Calculated properties

Cd<sub>2</sub>SiS<sub>4</sub> in I-42m | PBEsol, with the gap widened to HSE06's | optical dielectric constant ε<sub>∞</sub> with the gap opened to match HSE06: 4.7 | static dielectric constant with the band gap corrected to the HSE06 value: 8.5
ZnBeSi<sub>2</sub>As<sub>4</sub> in I-4 | PBEsol, with the gap widened to HSE06's | optical dielectric constant ε<sub>∞</sub> with the gap opened to match HSE06: 10.3 | static dielectric constant with the band gap corrected to the HSE06 value: 11.6